Computed values

| Crystal | Space group | Case | Method | Remark | Result |
|---|---|---|---|---|---|
| Rh$_2$AlSi | P4/mmm | - | MACE-MPA-0 (machine-learned potential) | - | lowest optical phonon at the zone centre (negative if imaginary) 65.97 cm⁻¹ |
| WSSe monolayer (S side down) on a Ru (10$\bar{1}$0) electrode | - | - | r2SCAN+rVV10 | - | unrelaxed work of separation 1.484 J/m²; spacing 2.153 Å; work function of the contact 4.844 eV; change of vacuum level on adding the sheet -0.860 eV |
| AlAuY$_2$ | P4/mmm | - | DFT (r2SCAN) | - | calculated band gap with spin-orbit coupling 0.00 eV |
| Sr$_4$N$_2$S | Cmcm | - | r2SCAN+SOC | The undoped crystal's own electrons and holes change the coefficient by 10 μV/K or more up to 10¹⁹ per cm³ at 900 K, and the second set's often at heavier doping and lower temperature too. Those values, of which some even have their sign reversed, hang on the gap, and on giving electrons and holes the same relaxation time. r2SCAN usually makes a gap too narrow. HSE06 gives these bands a gap of 1.32 eV | undoped Seebeck coefficient (a, 600 K) -249 μV/K; undoped Seebeck coefficient (a, 900 K) -256 μV/K; undoped Seebeck coefficient (b, 600 K) -585 μV/K; undoped Seebeck coefficient (b, 900 K) -421 μV/K; undoped Seebeck coefficient (c, 600 K) -704 μV/K; undoped Seebeck coefficient (c, 900 K) -506 μV/K |
| gamma-P3N5 | Imm2 | at 8 GPa | hybrid DFT (HSE06) | - | calculated smallest direct gap 4.809 eV |
| UO$_2$(H$_2$AsO$_4$)$_2$·H$_2$O | C2/c | electron carriers | HSE06+SOC | The electrons are so heavy that they may hop rather than move in bands, which the calculation assumes | highest power factor over relaxation time (300 K) 0.39 ×10¹⁰ W/(m K² s); highest power factor over relaxation time (600 K) 0.23 ×10¹⁰ W/(m K² s); highest power factor over relaxation time (900 K) 0.17 ×10¹⁰ W/(m K² s) |
| a-Si$_5$B$_{10}$C$_{85}$ (3.046 g/cm3) | - | - | r2SCAN+rVV10 | a learned potential made the glass | harmonic heat capacity (500 K) 1.24 J/(g K); harmonic heat capacity (600 K) 1.40 J/(g K) |
| Ca2B2O5 | P212121 | (100) surface, ending in CaO2 (out of Ca2BO4) over B, half a plane of O, BO (out of Ca2BO4), Ca2O3 (out of Ca2BO4), B, half a plane of O, CaBO2 (out of Ca2BO4) and Ca2BO4, from the bulk band edges | DFT (r2SCAN) | - | surface ionization energy 5.81 eV |